Computed values

* tetragonal CrPd6Zn (No. 123): r2SCAN meta-GGA E above hull 14 meV/atom, cohesive energy per atom 3.94 eV atom⁻¹, N(E_F) 0.98 per eV per atom, bare Sommerfeld coefficient 18.48 mJ/(mol K²), density ρ 10.74 g/cm3